| Compound | Case | Theory | Remark | Electron affinity [eV] |
|---|---|---|---|---|
| In₂S₃ | As_{S} defect (site 3 of 3) in a sheet, 1 out of 12 | vdW-DF2 | doubtful | 5.78 |